DFT results

We ran r²SCAN on CdHfO3 [R32] (R3 order with 12% unlike pairs) and found that its energy of formation is -2.66 eV/atom.

We ran r²SCAN on rhombohedral MgIn2HfO6 [R3, No. 146] and found that its electron Frohlich coupling is 1.39, its electron polaron binding is 104 meV, its electron polaron mass is 0.44 m_e, its hole Frohlich coupling is 5.25, its hole polaron binding is 417 meV and its hole polaron mass is 22 m_e.

When a neutral tin self-interstitial in monoclinic BaSn2O3 [C2, No. 5] (36 atoms per supercell, pure elements as reference) is calculated with DFT-LDA (remark: doubtful: it includes the strain energy of another functional's geometry), the defect formation energy is 1.95 eV.

When rhombohedral Nb4CN3 [R-3m, No. 166] (gap: HSE06, wavelength: 248, period: 100, width: 30, height: 100) is calculated with Meep, on r²SCAN, the wire-grid extinction ratio at 248 nm is 27.9 dB and the wire-grid transmittance at 248 nm is 54 %.

When hexagonal LaY2Ag6 [P6/mmm, No. 191] is calculated with r²SCAN, the elastic constant (C11) is 119 GPa, the elastic constant (C12) is 88.7 GPa, the elastic constant (C13) is 45.6 GPa, the elastic constant (C33) is 67.0 GPa and the elastic constant (C44) is 18.8 GPa.

We ran r²SCAN with spin–orbit coupling on holes in AlOCl [Pmmn] and found that its Seebeck coefficient at 600 K (doping 1e+18 per cm³) is 763 μV/K, its Seebeck coefficient at 600 K (doping 1e+19 per cm³) is 565 μV/K, its Seebeck coefficient at 600 K (doping 1e+20 per cm³) is 367 μV/K and its Seebeck coefficient at 600 K (doping 1e+21 per cm³) is 179 μV/K.

We ran r²SCAN on tetragonal Cu2NiPt [P4/mmm, No. 123] (using the Cu2NiCo cell parameters) and found that its lowest optical phonon at the zone centre (negative if imaginary) is 148.0 cm⁻¹.

When Tl2Rh2SnS6 [P-31m] is calculated with r²SCAN shifted to the HSE06 gap, the refractive index at 589 nm (across c) is 3.81 and the refractive index at 589 nm (along c) is 3.85.

When tetragonal WRu3Ga2 [P4/mmm, No. 123] is calculated with r²SCAN, the electrons per atom (filled shells, Ga 4p) is 2.1 and the band centre from the Fermi level (filled shells, Ga 4p) is -4.24 eV.

We ran HSEsol on hexagonal Mg2LaZnP3 [P63/mmc, No. 194] and found that its calculated band gap is 1.08 eV.

When hexagonal Dy2Ni2Te [P-6m2, No. 187] is calculated with PET-OMat-S (machine-learned potential), the shear modulus (Hill average) is 24.78 GPa, the Young's modulus (Hill average) is 67.25 GPa, the elastic constant C11 is 105.0 GPa, the elastic constant C12 is 75.21 GPa, the elastic constant C13 is 54.31 GPa and the elastic constant C33 is 127.8 GPa.

We ran r²SCAN on triclinic Ge11Si18P3 [P1, No. 1] and found that its bulk modulus is 82 GPa.